Simulation summary

According to r2SCAN, VMoSb₄ in No. 8 has an elastic constant C46 of 5.1 GPa. At the r²SCAN+rVV10 level, Ba₂Ag₂Te₃ in No. 12 shows an elastic constant C44 of 15.3 GPa, an elastic constant C55 of 22.3 GPa, an elastic constant C66 of 14.3 GPa, an elastic constant C15 of -3.8 GPa, an elastic constant C25 of 6.0 GPa and an elastic constant C35 of 1.2 GPa. According to r2SCAN, CaLaNiZn in No. 38 has an elastic constant C11 of 61.3 GPa, an elastic constant C12 of 38.6 GPa, an elastic constant C13 of 34.8 GPa, an elastic constant C22 of 66.5 GPa, an elastic constant C23 of 32.3 GPa and an elastic constant C33 of 52.5 GPa. According to r²SCAN+rVV10, C₄H₄AgF₄N₂NbO in No. 64 (remark: elastically unstable) has an elastic constant C11 of 97.1 GPa, an elastic constant C12 of 5.6 GPa, an elastic constant C13 of 20.9 GPa, an elastic constant C22 of 45.2 GPa, an elastic constant C23 of 18.0 GPa and an elastic constant C33 of 42.1 GPa. According to r2SCAN, Sc2V2Ge2N in I4/mmm has an elastic constant C11 of 212 GPa, an elastic constant C12 of 64.0 GPa, an elastic constant C13 of 49.9 GPa, an elastic constant C33 of 247 GPa, an elastic constant C44 of 57.5 GPa and an elastic constant C66 of 87.3 GPa. According to r2SCAN, LiBa4W2N7 in P2/c has an elastic constant C11 of 122 GPa, an elastic constant C12 of 65.7 GPa, an elastic constant C13 of 51.6 GPa, an elastic constant C22 of 99.4 GPa, an elastic constant C23 of 36.4 GPa and an elastic constant C33 of 90.0 GPa. According to r2SCAN, CoPdGa₂ in No. 123 has an elastic constant C11 of 220 GPa, an elastic constant C12 of 142 GPa, an elastic constant C13 of 139 GPa, an elastic constant C33 of 226 GPa, an elastic constant C44 of 75.8 GPa and an elastic constant C66 of 84.4 GPa. According to r2SCAN, LiRhGeO₄ in No. 74 has an elastic constant C11 of 290 GPa, an elastic constant C12 of 74.4 GPa, an elastic constant C13 of 96.0 GPa, an elastic constant C22 of 226 GPa, an elastic constant C23 of 118 GPa and an elastic constant C33 of 238 GPa. At the r2SCAN level, Ba8SrPd4 in C2/m shows an elastic constant C46 of 1.3 GPa. According to r2SCAN, Ni₂TaAl in No. 194 has an elastic constant C11 of 355 GPa, an elastic constant C12 of 134 GPa, an elastic constant C13 of 123 GPa, an elastic constant C33 of 405 GPa and an elastic constant C44 of 89.4 GPa. According to r2SCAN, MnFe₂ in No. 12 has an elastic constant C46 of -5.4 GPa. At the r²SCAN+rVV10 and r²SCAN level, CaMg₂SbAs in No. 156 shows an elastic constant C11 of 97.4 GPa, an elastic constant C12 of 33.7 GPa, an elastic constant C13 of 25.2 GPa, an elastic constant C33 of 85.3 GPa, an elastic constant C44 of 38.0 GPa and an elastic constant C14 of 1.7 GPa. At the r²SCAN+rVV10 level, HgGaCl₄ in No. 2 shows an elastic constant C45 of -1.1 GPa, an elastic constant C46 of -1.2 GPa and an elastic constant C56 of -1.4 GPa. According to r²SCAN and HSE06, BaVS₃ in No. 9 has an elastic constant C46 of 0.8 GPa. At the r2SCAN level, Zn₃SeS₂ in No. 9 shows an elastic constant C44 of 29.5 GPa, an elastic constant C55 of 29.3 GPa, an elastic constant C66 of 38.2 GPa, an elastic constant C15 of 12.4 GPa, an elastic constant C25 of -12.4 GPa and an elastic constant C35 of -0.1 GPa. At the r²SCAN+rVV10 level, C₂₂H₂₄N₄O₄Zn in No. 2 shows an elastic constant C24 of -3.0 GPa, an elastic constant C25 of 1.1 GPa, an elastic constant C26 of 1.7 GPa, an elastic constant C34 of -2.2 GPa, an elastic constant C35 of -9.8 GPa and an elastic constant C36 of -1.1 GPa. According to r2SCAN, Pb₂VO₂F₅ in No. 2 has an elastic constant C45 of -0.7 GPa, an elastic constant C46 of -6.1 GPa and an elastic constant C56 of -2.6 GPa. At the r2SCAN level, HfIrGe in No. 62 shows an elastic constant C44 of 98.2 GPa, an elastic constant C55 of 110 GPa and an elastic constant C66 of 102 GPa. At the r²SCAN+rVV10 level, GeTaS₃ in No. 62 shows an elastic constant C11 of 22.4 GPa, an elastic constant C12 of 7.5 GPa, an elastic constant C13 of 16.5 GPa, an elastic constant C22 of 134 GPa, an elastic constant C23 of 8.2 GPa and an elastic constant C33 of 13.7 GPa. At the r2SCAN level, ZrTa₂Mn₉ in No. 166 shows an elastic constant C11 of 207 GPa, an elastic constant C12 of 19.4 GPa, an elastic constant C13 of 33.3 GPa, an elastic constant C33 of 220 GPa, an elastic constant C44 of 78.6 GPa and an elastic constant C14 of 1.1 GPa. At the r2SCAN level, WMo in No. 8 shows an elastic constant C46 of 0.4 GPa. At the r2SCAN level, Rb₂Pt(IO₃)₆ in No. 148 shows an elastic constant C11 of 62.3 GPa, an elastic constant C12 of 20.8 GPa, an elastic constant C13 of 10.7 GPa, an elastic constant C33 of 49.4 GPa, an elastic constant C44 of 21.7 GPa and an elastic constant C14 of -1.9 GPa. According to r2SCAN, La₃Rh₃Ga in No. 63 has an elastic constant C11 of 132 GPa, an elastic constant C12 of 80.1 GPa, an elastic constant C13 of 82.8 GPa, an elastic constant C22 of 92.2 GPa, an elastic constant C23 of 79.8 GPa and an elastic constant C33 of 95.0 GPa. According to r2SCAN, β-FeP4 in C2/c has an elastic constant C11 of 342 GPa, an elastic constant C12 of 85.7 GPa, an elastic constant C13 of 41.7 GPa, an elastic constant C22 of 311 GPa, an elastic constant C23 of 40.7 GPa and an elastic constant C33 of 333 GPa.